{"compound": "Gd2Ge2O7", "space_group": "P1, triclinic", "method": "DFT-r2SCAN", "ΔH_f [eV per atom]": -2.77}
{"compound": "monoclinic NaSbS2", "space_group": "C2/c", "method": "PBE+D3", "ΔH_f [eV per atom]": -0.75}